Computed values

Calculations on Hg_Ge in orthorhombic Hg2GeO4 (space group Fddd) with r2SCAN+rVV10 with HSE06 band edges (remark: further charges may be stable) yield a unpaired electrons (charge -1) of 1 and a unpaired electrons (charge -2) of 0.00.